We ran r2SCAN meta-GGA on the K<sub>i</sub> defect in RbFe<sub>2</sub>P<sub>2</sub> (I4/mmm, No. 139) and found that its partial atomic volume of a single added K atom is 31.7 Å3 and its change in total magnetic moment of the cell on adding one K atom is 0.13 Bohr magnetons.